| crystal | space group | functional | electron effective mass [m0] |
|---|---|---|---|
| Na$_2$MnGaF$_7$ | #152 | r2SCAN+U | 0.56 |
| ZnTaO$_3$ | #2 | r²SCAN | 0.53 |